crystal  space group  case  method  calculated electronic band gap [eV]
Pd2CuSn4  R-3m  at 1 GPa  r2SCAN+SOC  0.00
RhCu6Ag2  Imm2, orthorhombic  -  r2SCAN+SOC  0.00
Ni6SnSb  P-6m2  1 + 1 superlattice  PBEsol+DMFT  0.00
Ba3Zr2O7  I4/mmm  -  QSGW  6.49
YAlCl6  C2, monoclinic  biaxial ε_∥ = +2%, (001) plane  HSE06+D3  5.85
Sc3TiN4  Cmmm  -  r²SCAN  0.00
low-temperature argyrodite Cu8GeS6  -  -  HSEsol  1.81
Ti4FeCo3  P4/mmm, tetragonal  -  r²SCAN  0.00